First-principles data

formula & space group & case & method & remark & result \\
\hline
A-La$_{2}$O$_{3}$ & - & complex of yttrium substituting for lanthanum and yttrium substituting for lanthanum & PBE0 & - & association energy for $\mathrm{Y_{La}}$[0] + $\mathrm{Y_{La}}$[1+] ⇌ ($\mathrm{Y_{La}}$–$\mathrm{Y_{La}}$)[1+] (positive = bound) 0.19 eV; association energy for $\mathrm{Y_{La}}$[0] + $\mathrm{Y_{La}}$[0] ⇌ ($\mathrm{Y_{La}}$–$\mathrm{Y_{La}}$)[0] (positive = bound) 0.03 eV \\
ordered Hf$_{0.5}$Zr$_{0.5}$O$_{2}$ & Pc, no. 7 & complex of lanthanum substituting for zirconium and scandium substituting for hafnium, ordered arrangement of the alloy atoms & PBE0 & the host may rearrange around La_Zr–Sc_Hf(+2); the host may rearrange around La_Zr(+1); the host may rearrange around Sc_Hf(+1) & association energy for $\mathrm{La_{Zr}}$[1+] + $\mathrm{Sc_{Hf}}$[1+] ⇌ ($\mathrm{La_{Zr}}$–$\mathrm{Sc_{Hf}}$)[2+] (positive = bound) 1.03 eV \\
4H-SiC & P63mc & P on Si's site next to a vacancy of Si & HSE06 & P_Si–v_Si can rearrange into a lower defect; v_Si(-4) may not be converged; v_Si can rearrange into a lower defect & association energy for $\mathrm{P_{Si}}$[1+] + $\mathrm{V_{Si}}$[4-] ⇌ ($\mathrm{P_{Si}}$–$\mathrm{V_{Si}}$)[3-] (positive = bound) 2.01 eV \\
wurtzite AlN & P63mc & B on Al's site next to Be on Al's site & HSE06 & - & association energy for E$_{F}$ at midgap (positive = bound) -0.01 eV; association energy for E$_{F}$ at the CBM (positive = bound) -0.01 eV; association energy for neutral defects (positive = bound) 0.49 eV \\
zinc blende ZnTe & - & complex of a tellurium vacancy and an interstitial hydrogen atom & HSE06 & v_Te–H_i can rearrange into a lower defect; v_Te can rearrange into a lower defect & association energy for $\mathrm{V_{Te}}$[0] + $\mathrm{H_{i}}$[1+] ⇌ ($\mathrm{V_{Te}}$–$\mathrm{H_{i}}$)[1+] (positive = bound) 2.09 eV \\
beta-Si3N4 & P63/m & Ge on Si's site next to Mg on Si's site & HSE06 & - & association energy for neutral defects (positive = bound) 0.11 eV \\
bixbyite In$_{2}$O$_{3}$ & Ia$\bar{3}$, no. 206 & complex of magnesium substituting for indium and an oxygen vacancy & PBE0 & - & association energy for $\mathrm{Mg_{In}}$[0] + $\mathrm{V_{O}}$[2+] ⇌ ($\mathrm{Mg_{In}}$–$\mathrm{V_{O}}$)[2+] (positive = bound) 0.50 eV; association energy for $\mathrm{Mg_{In}}$[1-] + $\mathrm{V_{O}}$[2+] ⇌ ($\mathrm{Mg_{In}}$–$\mathrm{V_{O}}$)[1+] (positive = bound) 1.09 eV \\
InGaZnO4 & P2/m & Mg on Zn's site next to a vacancy of Ga, an ordered alloy & HSE06 & the host may rearrange around Mg_Zn–v_Ga(0); the host may rearrange around v_Ga(0); v_Ga can rearrange into a lower defect & association energy for E$_{F}$ at the VBM (positive = bound) 0.07 eV; association energy for E$_{F}$ at midgap (positive = bound) 0.07 eV; association energy for neutral defects (positive = bound) 0.07 eV \\
α-CaF$_{2}$ & - & complex of a fluorine vacancy and an interstitial hydrogen atom & r2SCAN & - & association energy for $\mathrm{V_{F}}$[1+] + $\mathrm{H_{i}}$[1+] ⇌ ($\mathrm{V_{F}}$–$\mathrm{H_{i}}$)[2+] (positive = bound) -0.29 eV \\
monoclinic ZrO$_{2}$ & - & complex of chlorine substituting for oxygen and nitrogen substituting for oxygen & PBE0 & the host may rearrange around Cl_O–N_O(+2) & association energy for $\mathrm{Cl_{O}}$[1+] + $\mathrm{N_{O}}$[1+] ⇌ ($\mathrm{Cl_{O}}$–$\mathrm{N_{O}}$)[2+] (positive = bound) 0.47 eV \\
baddeleyite-type HfO$_{2}$ & - & complex of carbon substituting for oxygen and an interstitial fluorine atom & HSE06 & C_O–F_i(+4) can rearrange into a lower defect; C_O–F_i can rearrange into a lower defect; F_i can rearrange into a lower defect & association energy for $\mathrm{C_{O}}$[5+] + $\mathrm{F_{i}}$[1-] ⇌ ($\mathrm{C_{O}}$–$\mathrm{F_{i}}$)[4+] (positive = bound) 2.89 eV \\
h-BN & - & complex of carbon substituting for boron and an interstitial hydrogen atom & HSE06 & - & association energy for $\mathrm{C_{B}}$[1+] + $\mathrm{H_{i}}$[1+] ⇌ ($\mathrm{C_{B}}$–$\mathrm{H_{i}}$)[2+] (positive = bound) -0.81 eV; association energy for $\mathrm{C_{B}}$[1+] + $\mathrm{H_{i}}$[1-] ⇌ ($\mathrm{C_{B}}$–$\mathrm{H_{i}}$)[0] (positive = bound) 2.63 eV \\
B4 ZnO & - & complex of copper substituting for zinc and interstitial zinc & HSE06 & - & association energy for E$_{F}$ at midgap (positive = bound) 1.26 eV; association energy for E$_{F}$ at the CBM (positive = bound) 2.53 eV; association energy for neutral defects (positive = bound) 2.53 eV \\
wurtzite GaN & P6$_{3}$mc, no. 186 & complex of cadmium substituting for gallium and phosphorus substituting for nitrogen & HSE06 & Cd_Ga–P_N(+4) can rearrange into a lower defect; Cd_Ga–P_N(+4) may not be converged; Cd_Ga–P_N can rearrange into a lower defect & association energy for $\mathrm{Cd_{Ga}}$[1+] + $\mathrm{P_{N}}$[1+] + 2 h⁺ ⇌ ($\mathrm{Cd_{Ga}}$–$\mathrm{P_{N}}$)[4+] (positive = bound) 2.55 eV \\
rutile GeO$_{2}$ & - & complex of aluminum substituting for germanium and silicon substituting for germanium & HSE06 & - & association energy for $\mathrm{Al_{Ge}}$[0] + $\mathrm{Si_{Ge}}$[0] ⇌ ($\mathrm{Al_{Ge}}$–$\mathrm{Si_{Ge}}$)[0] (positive = bound) 0.17 eV; association energy for $\mathrm{Al_{Ge}}$[1-] + $\mathrm{Si_{Ge}}$[0] ⇌ ($\mathrm{Al_{Ge}}$–$\mathrm{Si_{Ge}}$)[1-] (positive = bound) 0.00 eV \\
zircon-type ZrSiO$_{4}$ & - & complex of nitrogen substituting for oxygen and yttrium substituting for zirconium & HSE06 & - & association energy for E$_{F}$ at midgap (positive = bound) -0.67 eV; association energy for Fermi level at the host's own trapped electron's level (positive = bound) -0.67 eV; association energy for neutral defects (positive = bound) 1.52 eV \\
α-Al2O3 & R-3c & Cl on O's site next to a vacancy of Al & HSE06 & Cl_O–v_Al can rearrange into a lower defect; the host may rearrange around Cl_O(-1); v_Al can rearrange into a lower defect & association energy for E$_{F}$ at the CBM (positive = bound) 2.29 eV \\
β-Ga2O3 & C2/m & C on O's site next to Mg on Ga's site & HSE06 & C_O–Mg_Ga(+5) has rearranged away from the named sites; C_O–Mg_Ga(+5) may not be converged; the host may rearrange around C_O–Mg_Ga(+5) & association energy for E$_{F}$ at midgap (positive = bound) 1.08 eV \\
cubic Y$_{2}$O$_{3}$ & Ia$\bar{3}$, no. 206 & complex of germanium substituting for yttrium and interstitial oxygen & PBE0 & Ge_Y–O_i(-1) is lower with its parts further apart & association energy for $\mathrm{Ge_{Y}}$[1+] + $\mathrm{O_{i}}$[2-] ⇌ ($\mathrm{Ge_{Y}}$–$\mathrm{O_{i}}$)[1-] (positive = bound) 0.44 eV \\
MgO & Fm$\bar{3}$m, no. 225 & complex of boron substituting for magnesium and fluorine substituting for oxygen & HSE06 & B_Mg–F_O can rearrange into a lower defect & association energy for $\mathrm{B_{Mg}}$[1+] + $\mathrm{F_{O}}$[1+] ⇌ ($\mathrm{B_{Mg}}$–$\mathrm{F_{O}}$)[2+] (positive = bound) 0.36 eV; association energy for $\mathrm{B_{Mg}}$[0] + $\mathrm{F_{O}}$[1+] ⇌ ($\mathrm{B_{Mg}}$–$\mathrm{F_{O}}$)[1+] (positive = bound) 0.85 eV; association energy for $\mathrm{B_{Mg}}$[1-] + $\mathrm{F_{O}}$[1+] ⇌ ($\mathrm{B_{Mg}}$–$\mathrm{F_{O}}$)[0] (positive = bound) 1.53 eV \\
quartz (SiO$_{2}$) & P3$_{2}$21, no. 154 & complex of sulfur substituting for oxygen and an interstitial lithium atom & HSE06 & the host may rearrange around S_O–Li_i(-1); the host may rearrange around Li_i(-1) & association energy for $\mathrm{S_{O}}$[0] + $\mathrm{Li_{i}}$[1-] ⇌ ($\mathrm{S_{O}}$–$\mathrm{Li_{i}}$)[1-] (positive = bound) 0.73 eV \\
diamond cubic Si & - & complex of indium at a substitutional site and an interstitial lithium atom & HSE06 & - & association energy for E$_{F}$ at the VBM (positive = bound) 0.42 eV; association energy for E$_{F}$ at midgap (positive = bound) 0.56 eV; association energy for E$_{F}$ at the CBM (positive = bound) 0.56 eV; association energy for neutral defects (positive = bound) 1.56 eV \\
sinoite (Si$_{2}$N$_{2}$O) & - & complex of an oxygen vacancy and an interstitial hydrogen atom & r2SCAN & v_O–H_i(+3) is lower with its parts further apart & association energy for $\mathrm{V_{O}}$[2+] + $\mathrm{H_{i}}$[1+] ⇌ ($\mathrm{V_{O}}$–$\mathrm{H_{i}}$)[3+] (positive = bound) -1.79 eV \\